ordered InSi0.5Ge0.5S3 (Cm, monoclinic)
functional: rVV10
density: 3.763 g/cm³
mean distance to the nearest neighbour: 2.298 Å
lattice constant a: 12.18 Å
lattice constant b: 3.647 Å
β of the conventional cell: 91.70 °
mean distance from Ge to its 4 nearest neighbours: 2.280 Å

NaLi2AsF6 (R3, rhombohedral)
functional: DFT-r2SCAN
theoretical band gap: 5.75 eV

BaLaIr4Ge4 (P4/mmm, tetragonal)
functional: DFT-r2SCAN
formation energy: -0.76 eV per atom

Mg2MoN3 (C2/c, monoclinic)
functional: DFT-PBEsol
density of states within about 0.4 eV of the Fermi level: 0.174 states/eV per atom

Mg4MnTe4S (I-4, tetragonal)
functional: r2SCAN+rVV10 and HSE06
elastic constant (C11): 58.4 GPa
elastic constant (C12): 33.6 GPa
elastic constant (C13): 37.8 GPa
elastic constant (C33): 54.3 GPa
elastic constant (C44): 20.1 GPa
elastic constant (C66): 16.0 GPa

K2HgTeSe (P21/m, monoclinic)
functional: r2SCAN+rVV10
electron effective mass: 0.33 electron masses

CuV2O6 (P-1)
functional: DFT-PBEsol
mean distance to the nearest neighbour: 1.735 Å

CaSb2F12 (C2)
functional: r2SCAN+rVV10
bulk over shear modulus: 1.85
longitudinal sound speed: 2.86 km/s
transverse sound speed: 1.60 km/s
mean sound speed: 1.78 km/s
Debye temperature: 220 K
minimum lattice thermal conductivity: 0.58 W/(m K)

LaAlO3(110) [Pm-3m] covered by Si3N4(10-10) [P31c]
functional: r2SCAN+rVV10
work of separation: 3.30 J/m²
shortest distance across: 1.65 Å
interface dipole: 3.27 eV

LaWF6 (Fm-3m, cubic), constrained to the ScWF6 lattice
functional: DFT-PBEsol
theoretical band gap: 0.00 eV

In0.1875Al0.625Ga0.1875N/GaN on GaN(0001)
functional: HSE06 + spin-orbit coupling
theoretical first layer's gap: 3.66 eV
theoretical second layer's gap: 3.22 eV

Rb2Cd3(SO4)3(OH)2·2H2O (Cmc21, orthorhombic)
functional: r2SCAN shifted to the HSE06 gap
onset of direct absorption at 1 per μm: 5.51 eV
theoretical onset above band gap: 0.28 eV
onset of direct absorption at 10 per μm: 7.34 eV
direct absorption at 589 nm: 0.00 per μm
efficiency of an ideal solar cell 0.5 μm thick by direct absorption: 0.0 %

C12H12CdCl2N2O2 (P-1, triclinic), self-trapped hole polaron
functional: r2SCAN+rVV10
trapping energy: 0.20 eV
level above valence band: 0.64 eV
distortion energy: 0.44 eV
hopping barrier: 0.09 eV

ordered W0.5Mo0.5O3 (010) surface (Amm2, orthorhombic), terminated by half a plane of O, with WMoO2 beneath
functional: DFT-r2SCAN
theoretical gap at face: 1.85 eV

Pr4O3I4 (Pmm2, orthorhombic)
functional: DFT-HSE06
remark: 4f levels left out
theoretical band gap: 1.27 eV

β-TaON, n-type conduction
functional: r2SCAN + spin-orbit coupling
Seebeck coefficient at 600 K (doping 1e+18 per cm³): -596 μV/K
Seebeck coefficient at 600 K (doping 1e+19 per cm³): -399 μV/K
Seebeck coefficient at 600 K (doping 1e+20 per cm³): -216 μV/K
Seebeck coefficient at 600 K (doping 1e+21 per cm³): -107 μV/K